Calculated properties

r2SCAN + SOC run on BaZrO3 in R-3c, electrons finished: peak thermoelectric power factor per relaxation time at room temperature for a thermopower magnitude of 100 μV/K or more = 13 ×10¹⁰ W/(m K² s), peak thermoelectric power factor per relaxation time at 600 K for a thermopower magnitude of 100 μV/K or more = 43 ×10¹⁰ W/(m K² s)
r2SCAN+rVV10 run on monoclinic Rb3Ce2ThTe6 in C2/m finished: dNN(Th–Te) = 3.16 Å, dNN(Ce–Te) = 3.24 Å, dNN(Rb–Te) = 3.61 Å
r2SCAN with HSE06 band edges run on Ni3Bi on amorphous SiO2 (remark: a learned potential made the glass; doubtful) finished: p-type Schottky barrier height = 5.144 eV
r2SCAN+U run on brownmillerite Ca2FeGaO5 finished: energy above the convex hull = 0.0 meV per atom, density ρ = 4.28 g/cc
r2SCAN run on tetragonal K2Li2SeTe in P4mm finished: ΔHf = -1.34 eV atom⁻¹
r2SCAN run on orthorhombic GaVO4 in Pnc2 finished: largest component of the Pockels tensor = 13.8 pm/V, maximum electro-optic figure of merit n³r = 207 pm/V, largest n³r divided by the dielectric constant along the field = 9.39 pm/V
r2SCAN+rVV10 run on triclinic C30H22 in P-1 finished: energy above the convex hull = 158 meV per atom, cohesive energy per atom = 5.41 eV atom⁻¹, density ρ = 1.26 g/cc
r2SCAN run on FeB-type HfB in Pnma, neutral missing Hf atom, Hf-rich limit finished: formation energy before relaxation = 5.31 eV